Calculated properties

Crystal; Case; Method; Emission width at 300 K (electron capture at charge -2) [eV]
calcium titanate-type MgAl2O4; v_Al; r²SCAN with HSE06 band edges; 0.80